## B2 thorium monotelluride
r2SCAN+rVV10 results
magnetic moment per formula unit: 0.00 μB

## Mn3Fe8Si5 (manganese iron silicide) [Pm-3m]
DFT-PBEsol results
remark: other calculations of this phase find no net moment
magnetic moment per formula unit: 9.00 μB

## rhombohedral LaGaO3 [R-3c]
r2SCANh results
net magnetic moment: 0.00 μB/formula unit

## LuIr4B4 (lutetium iridium boride) [P4_2/n]
DFT-r2SCAN results
total magnetic moment: 0.00 μB/formula unit

## full-Heusler MnCo2Al
DFT-r2SCAN results
total magnetic moment: 4.15 μB per formula unit

## RbV5Se8 [C2/m]
r2SCAN+rVV10 results
remark: the magnetic order is undecided
M_tot: 2.00 μB per formula unit

## CsNaLa2Th5Sb8 [P2/m]
r2SCAN+rVV10 results
total magnetic moment per formula unit: 0.00 μB

## NaB2AsO6 [P-31c]
DFT-r2SCAN results
magnetic moment: 0.00 μB/formula unit

## Ti2SnO5 (titanium tin oxide) [P2_1/m]
DFT-r2SCAN results
net magnetic moment: 0.00 μB per formula unit

## B2H5Cl [P2_1/m]
r2SCAN+rVV10 results
magnetic moment per formula unit: 0.00 μB

## CuInZrTe4 (copper indium zirconium telluride) [P4/nmm]
r2SCAN+rVV10 results
total magnetic moment: 0.00 μB/formula unit

## La2RhSe [R-3m]
DFT-r2SCAN results
net magnetic moment: 0.00 μB/formula unit

## antiperovskite Gd3AlC
DFT-PBEsol results
remark: other calculations of this phase find no net moment
total spin moment: 21.24 μB/formula unit

## Tl3MnIn3I8 (thallium manganese indium iodide) [R-3m]
r2SCAN+U+rVV10 results
net magnetic moment: 0.00 μB/formula unit

## LiYS2 (lithium yttrium sulfide) [Cm]
DFT-r2SCAN results
magnetic moment per formula unit: 0.00 μB

## Er2TeSe2 [Immm]
r2SCAN+rVV10 results
remark: 4f moments left out
total magnetic moment per formula unit: 0.00 μB

## Co2HfGe [Fm-3m]
DFT-r2SCAN results
magnetic moment: 2.0 μB/formula unit

## Sr3YRhO6 (strontium yttrium rhodium oxide) [R-3c]
DFT-r2SCAN results
magnetic moment: 0.00 μB/formula unit

## CePdGe (cerium palladium germanide) [Pnma]
DFT-r2SCAN results
net magnetic moment: 0.00 μB per formula unit

## intermetallic TiMnRhIr [F-43m]
DFT-r2SCAN results
net moment: 4.95 μB/formula unit

## Zr2TiNbSb2 (zirconium titanium niobium antimonide) [P-4m2]
DFT-PBEsol results
net moment: 0.00 μB/formula unit

## Zr3SnN (zirconium tin nitride) [Cmcm]
DFT-r2SCAN results
magnetic moment per formula unit: 0.00 μB

## NiFe3MoO8 [Cm]
r2SCAN+U results
remark: the magnetic order is undecided
magnetic moment: 0.00 μB per formula unit

## AcHO [P4/nmm]
DFT-r2SCAN results
net magnetic moment: 0.00 μB per formula unit